Computed values

1. rosiaite-type lead metaantimonate, +1% biaxial strain in the (0001) plane: PET-MAD-S 1.6 (machine-learned potential) ΔE vs. the undeformed cell 2.587 meV per atom, average in-plane stress (tensile positive) 2.720 GPa
2. lithium zirconium nitride in P3̄m1, no. 164, +2% uniaxial strain along [11-20]: DFT (PBEsol) ΔE vs. the undeformed cell 3.994 meV per atom, stress along the uniaxial loading direction (positive for tension) 6.411 GPa
3. B2 rubidium chloride, +2.4% biaxial strain in the (110) plane, other dimensions held: MACE-MPA-0 (machine-learned potential) ΔE vs. the undeformed cell 3.726 meV per atom, average in-plane stress (tensile positive) 0.751 GPa
4. AlB2-type hafnium diboride in P6/mmm, no. 191, +1.5% shear strain between [1-100] and [11-20]: MACE-MPA-0 (machine-learned potential) ΔE vs. the undeformed cell 1.648 meV per atom, shear stress component 3.525 GPa
5. LuRu₃B₂ in P6/mmm, no. 191, +1.5% biaxial strain in the (0001) plane: PET-OMat-S (machine-learned potential) ΔE vs. the undeformed cell 7.415 meV per atom, average in-plane stress (tensile positive) 5.993 GPa
6. HfSiC₂ in P4̄m2, no. 115, +2% biaxial strain in the (001) plane, other dimensions held: PET-MAD-S 1.6 (machine-learned potential) ΔE vs. the undeformed cell 11.97 meV per atom, average in-plane stress (tensile positive) 7.167 GPa
7. Al6N5P in P3m1, -1% biaxial strain in the (0001) plane: PET-MAD-S 1.6 (machine-learned potential) ΔE vs. the undeformed cell 2.387 meV per atom, average in-plane stress (tensile positive) -3.311 GPa
8. TaNbCN in Pmm2, no. 25, -1% uniaxial strain along [010]: PET-OMat-S (machine-learned potential) ΔE vs. the undeformed cell 2.489 meV per atom, stress along the uniaxial loading direction (positive for tension) -7.120 GPa
9. SrGaGeH in P3m1, no. 156, +0.5% biaxial strain in the (0001) plane: WC ΔE vs. the undeformed cell 0.324 meV per atom, average in-plane stress (tensile positive) 0.782 GPa
10. otavite (cadmium(II) carbonate), +0.75% uniaxial strain along [0001]: DFT (PBEsol) ΔE vs. the undeformed cell 0.088 meV per atom, stress along the uniaxial loading direction (positive for tension) 0.395 GPa
11. NaTl-type lithium aluminide, +3% uniaxial strain along [111]: PET-OMat-S (machine-learned potential) ΔE vs. the undeformed cell 4.830 meV per atom, stress along the uniaxial loading direction (positive for tension) 3.071 GPa
12. hexagonal diamond elemental silicon in P6₃/mmc, no. 194, +3% biaxial strain in the (0001) plane: PW91 ΔE vs. the undeformed cell 23.80 meV per atom, average in-plane stress (tensile positive) 5.770 GPa
13. GaBP₂ in R3m, no. 160, +5.4% shear strain between [0001] and [1-100]: DFT-LDA ΔE vs. the undeformed cell 10.23 meV per atom, shear stress component 3.814 GPa
14. hcp elemental magnesium in P6₃/mmc, no. 194, +3% biaxial strain in the (10-10) plane: PET-OMAD-S (machine-learned potential) ΔE vs. the undeformed cell 8.019 meV per atom, average in-plane stress (tensile positive) 1.919 GPa
15. rock salt barium monosulfide in Fm3̄m, no. 225, -2.4% biaxial strain in the (110) plane: PBE+D3 ΔE vs. the undeformed cell 10.25 meV per atom, average in-plane stress (tensile positive) -2.121 GPa
16. Li2O in Fm-3m, +2.4% biaxial strain in the (111) plane, other dimensions held: PET-OMat-S (machine-learned potential) ΔE vs. the undeformed cell 5.773 meV per atom, average in-plane stress (tensile positive) 4.411 GPa